Simulation summary

[DFT-r2SCAN] KBa2LuSi2O8 (space group C2/c, No. 15): conventional cell volume = 847.8 Å³, number of atoms in the cell = 56
[PET-OMat-S (machine-learned potential)] FeNiGe (space group P63/mmc) (remark: not the ground state): conventional cell volume = 72.85 Å³, number of formula units Z = 2